SrAl2S4 [I422], +1.6% biaxial strain in the (110) plane by r²SCAN → volume 24.2 Å³ per atom
F-43m ZnSe(110) on P-4m2 AlGaAs2(112) [zincblende (110)], fit 2 by r2SCAN+rVV10 with dielectric-dependent hybrid r2SCAN band edges (remark: not checked against measurements) → valence offset (film less substrate) -0.88 eV, conduction offset (film less substrate) 0.01 eV
triclinic C24H42Br2N2S2Si2 [P-1, no. 2] by r2SCAN+rVV10 → field gradient Vzz (N) -8.71 ×10²¹ V/m², field gradient's asymmetry (N) 0.07, quadrupole coupling size (N) 4.31 MHz, highest NQR line (N) 3.31 MHz, field gradient Vzz (Si) 3.43 ×10²¹ V/m², field gradient's asymmetry (Si) 0.24
monoclinic Ag3GaAl2 intermetallic [P2_1/m, no. 11] by r²SCAN → interband ε2 (3 eV) 13, interband ε2 (5 eV) 2.9
Mn3Al10 [P63/mmc], As substituting for Al (12-fold site), 1 in 20 by PBEsol → lattice constant a 7.468 Å, lattice constant c 7.628 Å, mean distance from the doped site to its 12 nearest neighbours 2.553 Å, change in volume per atom -0.801 %
triclinic ZnNi9O10 (zinc nickel oxide) [P-1, no. 2], temp. 600 K by r2SCAN+U → frequency below which heat is carried (50%) 84 cm-1, frequency below which heat is carried (90%) 252 cm-1
tetragonal BaCaLa2Ni intermetallic [P4/mmm, no. 123] by r²SCAN → formation energy -0.04 eV per atom
LaSiBO5 [P31] by r²SCAN → highest polar longitudinal frequency 1144 cm-1
Si2C2H3Cl5 [P-1] by r2SCAN+rVV10 → shear modulus 5.5 GPa, Young's modulus 14.1 GPa, Poisson ratio 0.27, density 1.96 g/cm³, hydrostatic bulk modulus 10.0 GPa, universal anisotropy index 3.4
orthorhombic potassium monofluorophosphate(101) surface [Pnma, no. 62], 2 O termination above K, from the bulk band edges by r²SCAN → surface electron affinity 0.55 eV
monoclinic WO2(SeO3) [Cc, no. 9] by r²SCAN → elastic constant (C44) 43.6 GPa, elastic constant (C55) 48.3 GPa, elastic constant (C66) 20.8 GPa, elastic constant (C15) 10.9 GPa, elastic constant (C25) -9.4 GPa, elastic constant (C35) -34.6 GPa
thoreaulite (SnTa2O6), O diffusion via vacancies, ion charge: -2, path: the easiest by HSE06 on a learned potential's paths → migration barrier 1.13 eV